First-principles data

Task: estimate the r2SCAN result for monoclinic LaRuPbSi (P21/m, monoclinic).
Answer: average of the 3 shortest interatomic distances from the Pb site 2.926 angstrom

Task: estimate the r2SCAN result for YMn2Si2C (P4/mmm).
Answer: crystallographic density Dx 5.37 g/cm³, E_compound − E_competing phases 68 meV atom⁻¹, cohesive energy per atom 5.05 eV atom⁻¹ and density of states at the Fermi energy 0.33 per eV per atom